Computed values

SnBaKRbI6 in R3, No. 146 / rev-vdW-DF2 / unit cell volume (hexagonal axes, 30 atoms) 1502 Å³ / volume per atom 50.07 Å³